First-principles data

## Cr₂CaBaO₈ (space group #164)
r2SCAN results
average QTAIM atomic volume of Ba: 24.3 Å^3
average QTAIM atomic volume of Ca: 12.4 Å^3
average QTAIM atomic volume of Cr: 7.2 Å^3
average QTAIM atomic volume of O: 17.9 Å^3

## ZnRh₂B₂ (space group #139)
r2SCAN results
small-sphere absorption in water over the 400–700 nm range: 11 μm²/μm³
small-sphere absorption in water over the 700–1350 nm range: 6.9 μm²/μm³